compound & space group & case & theory & remark & result & experiment \\
\hline
HfRu$_{6}$Ga$_{5}$ & Cmmm & - & DFT-r2SCAN & - & Fermi-level DOS projected onto Hf 5d orbitals (per eV per Hf atom) 0.20; Fermi-level DOS projected onto Ru 4d orbitals (per eV per Ru atom) 1.32; Fermi-level DOS projected onto Ga 4s orbitals (per eV per Ga atom) 0.021; Fermi-level DOS projected onto Ga 4p orbitals (per eV per Ga atom) 0.15 & - \\
C$_{14}$H$_{12}$CoN$_{4}$ & C2/c & - & DFT-HSE06 & - & theoretical minimum direct energy gap 3.77 eV & - \\
a-(ZnO)$_{0.802}$(Ga$_{2}$O$_{3}$)$_{0.15}$(In$_{2}$O$_{3}$)$_{0.048}$ & - & - & r²SCAN+rVV10 & a learned potential made the glass; this method failed its lab check; its conductivities tend to be low & thermal conductivity at 300 K from Allen-Feldman theory 0.767 W/mK; thermal diffusivity D at T = 300 K 0.289 mm²/s & - \\
In$_{3}$As$_{2}$P & I$\bar{4}$m2 & - & DFT (LDA) & - & lowest optical phonon frequency at Γ (imaginary shown as negative) 50.21 1/cm & - \\
Ce2AcCuN4 & Cmcm & - & DFT-r2SCAN & - & principal EFG component V$_{zz}$ at the Ce site 11.2 ×10²¹ V/m²; cerium electric field gradient (EFG) asymmetry parameter 0.46; principal EFG component V$_{zz}$ at the Cu site -2.81 ×10²¹ V/m²; copper electric field gradient (EFG) asymmetry parameter 0.81; modulus of the copper nuclear quadrupole coupling e²Qq/h 14.9 MHz; highest Cu NQR frequency 8.25 MHz & - \\
zinc-blende MgS & - & Mn-for-Mg substitution & r²SCAN with HSE06 band edges & - & ZPL energy for electron capture by the +1 charge state 3.81 eV; E$_{rel}$ (e⁻ capture at q = +1) 0.55 eV; mean phonon energy of the q → q − 1 electron-capture transition with q = +1 40 meV; free-to-bound emission peak (radiative electron capture, initial q = +1) 3.26 eV & - \\
HfZrIr$_{2}$Sb$_{2}$ & Pm & - & DFT-r2SCAN & - & electron density-of-states effective mass 0.57 m_0; N$_{c}$ at 300 K 1.1e+19 per cm³; ΔE to next CB 0.01 eV; hole effective mass m$_{p}$* 0.56 m_0; density-of-states mass m$_{d}$* for holes 1.9 m_0; valence band effective density of states N$_{v}$ at 300 K 6.6e+19 per cm³ & - \\
Pd(100) [Fm$\bar{3}$m]/CuRhO$_{2}$(01$\bar{1}$2) [R$\bar{3}$m] interface & - & - & r²SCAN+rVV10 & - & shortest film–substrate distance 2.07 Å; interfacial dipole energy 0.449 eV & - \\
chalcopyrite CuBSe$_{2}$ & - & - & r²SCAN+rVV10 & - & mass per unit volume 5.76 g/cc; formation energy ΔE$_{cp}$ relative to the most competing phases 33 meV atom⁻¹; E$_{coh}$ 4.14 eV per atom & - \\
SrMnSi$_{2}$O$_{6}$ & C2/c & - & r²SCAN+U & - & 11 component of the elastic stiffness tensor in Voigt notation 189 GPa; 12 component of the elastic stiffness tensor in Voigt notation 87.8 GPa; 13 component of the elastic stiffness tensor in Voigt notation 67.3 GPa; 22 component of the elastic stiffness tensor in Voigt notation 165 GPa; 23 component of the elastic stiffness tensor in Voigt notation 72.2 GPa; 33 component of the elastic stiffness tensor in Voigt notation 249 GPa & - \\
a-Si$_{0.69}$Mg$_{0.31}$O$_{0.461}$N$_{0.819}$ & - & - & r²SCAN+rVV10 & a learned potential made the glass & average Mg Born effective charge Z* 2.09 e; average N Born effective charge Z* -2.33 e; average O Born effective charge Z* -1.98 e; average Si Born effective charge Z* 3.13 e & - \\
Tl$_{2}$AgCuBr$_{6}$ & P2$_{1}$/c & - & r²SCAN+U+rVV10 & - & modulus of the copper nuclear quadrupole coupling e²Qq/h 25.1 MHz; highest Cu NQR frequency 12.6 MHz & - \\
stannite Ag$_{2}$CdGeSe$_{4}$ & - & - & r²SCAN+rVV10 & - & magnetic moment 0.00 μB/atom & - \\
ZnO & I4/m & - & DFT-r2SCAN & - & r2SCAN band gap without spin-orbit coupling 1.51 eV & ZnO (P63mc): band gap 3.4 eV (0 K) \\
BaTa$_{2}$O$_{6}$ & P$\bar{3}$1m & neutral Ta-site vacancy, in the tantalum-rich limit & DFT-r2SCAN & - & E$_{f}$ 15.11 eV & - \\
Ba$_{3}$CaTe$_{4}$ & Cmmm & - & r²SCAN+rVV10 & - & energy above the convex hull 35 meV atom⁻¹; E$_{coh}$ 4.40 eV per atom; mass per unit volume 4.95 g/cc; ΔE$_{f}$ with SOC -2.025 eV per atom & - \\